* Cu2ZnSnSe4 (space group I-42m): revPBE cell volume V (16 atoms) 393.6 Å³
* PbSnSe2 (space group R3m): DFT-PBEsol cell volume V (hexagonal axes, 12 atoms) 334.5 Å³
* cubic Ba2GaTaO6 (space group Fm-3m): DFT-r2SCAN cell volume V (Z = 4) 525.7 Å³
* monoclinic Zr2TiSe3Te3 (space group Cm): r²SCAN+D3(BJ) cell volume V (Z = 2) 491.4 Å³
* Ti3N4 (space group R-3m): DFT-r2SCAN cell volume V (hexagonal axes, 21 atoms) 235.4 Å³
* Y4Si3GeO14 (space group Pm): MACE-MPA-0 (machine-learned potential) cell volume V (22 atoms) 299.1 Å³
* tetragonal ZrVSn (space group I4/mmm): DFT-r2SCAN cell volume V 235.0 Å³, number of formula units Z 4
* monoclinic InAlSb2 (space group Cm): WC cell volume V 620.2 Å³, number of formula units Z 6, volume per atom 25.84 Å³
* hexagonal WCoGe (space group P6_3mc): SevenNet-l3i5 (machine-learned potential) cell volume V 81.95 Å³, number of atoms in the cell 6, volume per atom 13.66 Å³
* orthorhombic Mo3WSe8 (space group Imm2): r²SCAN+rVV10 cell volume V 498.1 Å³, number of formula units Z 2
* orthorhombic CsPdRhF6 (space group Imma): DFT-r2SCAN cell volume V (36 atoms) 609.1 Å³
* Mg4ZnCdO6 (space group Pm): DFT-r2SCAN cell volume V (12 atoms) 120.5 Å³
* NbO2Br (space group Pnma): r²SCAN+rVV10 cell volume V (16 atoms) 276.8 Å³
* AlIn (space group P4/mmm): DFT-PBEsol cell volume V 42.14 Å³, number of formula units Z 1, volume per atom 21.07 Å³
* Fe2Co5Ni3 (space group P3m1): DFT-PBEsol cell volume V (10 atoms) 104.8 Å³
* rhombohedral Ga5NP4 (space group R3m): GFN1-xTB (tight binding) cell volume V (hexagonal axes, Z = 3) 622.2 Å³
* monoclinic In4N3P (space group Cm): r²SCAN-L cell volume V (Z = 2) 287.6 Å³
* monoclinic PbZrO4 (space group P2/c): DFT-PBEsol cell volume V 157.1 Å³, number of atoms in the cell 12
* C15 ZrCo2 (space group Fd-3m): revPBE cell volume V 336.2 Å³, number of atoms in the cell 24, volume per atom 14.01 Å³
* β-selenium(IV) oxide (space group Pmc2_1): r²SCAN+rVV10 cell volume V (12 atoms) 167.2 Å³, volume per atom 13.93 Å³
* tetragonal BiAsS4 (space group I-4): DFT (LDA) cell volume V (12 atoms) 275.8 Å³
* cinnabar-type mercuric telluride: DFT-PBEsol cell volume V (Z = 3) 179.0 Å³, volume per atom 29.84 Å³
* monoclinic TiMoFe2As4 (space group Pm): DFT-r2SCAN cell volume V (8 atoms) 127.4 Å³
* Zr2Ga3 (space group Fdd2): DFT-r2SCAN cell volume V 717.6 Å³, number of formula units Z 8, volume per atom 17.94 Å³
* tetragonal Sr2NiN2 (space group I4/mmm): DFT-r2SCAN cell volume V (10 atoms) 181.5 Å³, volume per atom 18.15 Å³
* trigonal PbICl (lead chloride iodide) (space group P-3m1): r²SCAN+rVV10 cell volume V (6 atoms) 216.4 Å³, volume per atom 36.06 Å³
* monoclinic SnGeSi4O12 (space group C2): SevenNet-0 (machine-learned potential) cell volume V 515.3 Å³, number of atoms in the cell 36
* tetragonal Bi3S3Se2 (space group I4/mmm): DFT (LDA) (remark: doubtful: it relaxed to a cell whose proportions differ from the given one's by over 8%) cell volume V 765.0 Å³, number of formula units Z 4
* orthorhombic Eu3AlP3 (space group Cmce): PBE+U cell volume V (56 atoms) 1461 Å³
* orthorhombic Li4ZnCuAl2 (space group Cmmm): DFT-HSE06 cell volume V 241.5 Å³, number of formula units Z 2
* hexagonal ZnNi2Cu3 (space group P6/mmm): DFT-HSE06 cell volume V (6 atoms) 77.53 Å³
* Al6WO12 (space group R-3): DFT-r2SCAN cell volume V (hexagonal axes, Z = 3) 515.8 Å³